DFT results

1. BaAs2N4 (I422): DD-RSH-CAM calculated DD-RSH-CAM band gap 5.05 eV